Q: What does r2SCAN+U give for LiZnNiF6 (space group P4_2nm)?
A: The basal-plane hole effective mass is 2.6 m_e.